At the MACE-MPA-0 (machine-learned potential) level, FeZr6Te2 (P-62m) shows a conventional cell volume (Z = 1) of 190.4 Å³ and a volume per atom of 21.16 Å³.
At the r2SCAN+rVV10 level, Hf6Sc16CsTe36 (R3) shows a cell volume (hexagonal axes, 177 atoms) of 5439 Å³.
At the PBEsol level, CeRhP (I41md) shows a unit cell volume (Z = 4) of 223.5 Å³ and a volume per atom of 18.62 Å³.
At the MACE-MPA-0 (machine-learned potential) level, Ga3In2N5 (R-3m) shows a cell volume (hexagonal axes, 30 atoms) of 329.4 Å³.